{"formula": "NbN contact to Ge (111)", "xc": "r2SCAN with HSE06 band edges", "remark": "this method failed its lab check", "barrier height ΦBn [eV]": 0.58, "barrier height ΦBp [eV]": 0.07}
{"formula": "BrH2Lu", "sg": "R-3m", "xc": "r2SCAN+rVV10 shifted to the HSE06 gap", "calculated onset–gap separation (E_onset − E_gap) [eV]": 0.42, "direct absorption edge (α = 10 μm⁻¹) [eV]": 2.78, "absorption coefficient at 589 nm from direct transitions [per μm]": 0.00, "theoretical maximum power conversion efficiency of a 0.5 μm thick solar cell from direct absorption [%]": 6.7}
{"formula": "GaHf2Zn2", "sg": "Cmmm", "xc": "r2SCAN", "V/N [Å3/atom]": 17.0}
{"formula": "CdZn4Te4S", "sg": "Imm2", "case": "Te vacancy, site 4d at 0 0.1 0.3", "xc": "r2SCAN+rVV10 with HSE06 band edges", "ZPL position for hole capture by a center of charge +1 [eV]": 1.05, "structural relaxation energy after a defect of charge +1 captures a hole [eV]": 0.93, "mean energy of the phonons coupled to hole capture by a centre of charge +1 [meV]": 11, "lower-bound estimate of the Huang–Rhys parameter S for hole trapping in charge state +1": 86.1, "classical energy barrier for hole capture by multiphonon emission at charge +1 [eV]": 0.00}
{"formula": "AgInS5Zn3", "sg": "P1", "xc": "r2SCAN", "first-shell In bond distance (max.) [Å]": 2.510}
{"formula": "As2K3S8Y", "sg": "C2/c", "xc": "r2SCAN+rVV10", "formation energy from the elements [eV/atom]": -1.08}
{"formula": "Ag3Al2CoCu6", "sg": "Cm", "case": "lattice fixed to that of Ru3CoCu6Al2", "xc": "r2SCAN", "mean nearest-neighbor separation [Å]": 2.454, "average distance from the Ag site to the atoms in its nearest-neighbour shell [Å]": 2.701}
{"formula": "AgAuNiPd3", "sg": "P-6m2", "xc": "PBEsol+DMFT", "long-time d-shell moment in the paramagnet (maximum over sites) [μB]": 0.915, "largest instantaneous d-shell moment m_inst [μB]": 1.039}
{"formula": "GeLa4OZn", "sg": "Cmcm", "xc": "r2SCAN", "electron occupation of the 4s subshell per germanium atom": 1.4, "centre of gravity of the occupied Ge 4s states with respect to the Fermi energy [eV]": -7.87, "electron occupation of the 4p subshell per germanium atom": 3.1, "centre of gravity of the occupied Ge 4p states with respect to the Fermi energy [eV]": -1.73, "electron occupation of the 2p subshell per oxygen atom": 4.7, "centre of gravity of the occupied O 2p states with respect to the Fermi energy [eV]": -5.42}
{"formula": "Se5Sn", "sg": "C2/m", "case": "2D form, 4-layer-thick film", "xc": "HSE06+D3", "cleavage energy Ecl [J/m2]": 0.24}
{"formula": "ordered In0.5Al1.5O3", "sg": "C2/m", "xc": "PBEsol", "remark": "doubtful", "orientationally averaged effective hole mass (harmonic average) [m_e]": 1.360}
{"formula": "C4GePb5", "sg": "I-4m2", "case": "+1% isotropic strain within the (001) plane", "xc": "PET-OMat-S (machine-learned potential)", "lowest zone-center optical phonon frequency (negative if imaginary) [cm^-1]": 37.83}
{"formula": "Ge5S58Sb18Te19 glass", "xc": "r2SCAN+rVV10", "remark": "a learned potential made the glass", "density [g/cm³]": 3.95}
{"formula": "Lu2Sn2O7", "sg": "Fd-3m", "case": "electrons", "xc": "HSE06+SOC", "peak thermoelectric power factor per relaxation time at 300 K [×10¹⁰ W/(m K² s)]": 2.4, "peak thermoelectric power factor per relaxation time at 600 K [×10¹⁰ W/(m K² s)]": 6.6, "peak thermoelectric power factor per relaxation time at 900 K [×10¹⁰ W/(m K² s)]": 12}
{"formula": "As4Sr3", "sg": "Fdd2", "case": "Si at the As position (Si_As), Wyckoff site 16b, x = 0.09, y = 0.5, z = 0.0", "xc": "r2SCAN+rVV10 with HSE06 band edges", "number of unpaired electrons in the +1 charge state": 0.00, "number of unpaired electrons in the 0 charge state": 1, "number of unpaired electrons in the -1 charge state": 0.00}
{"formula": "CoSi3Y2", "sg": "Fmmm", "xc": "r2SCAN", "g(EF) [per eV per atom]": 0.35}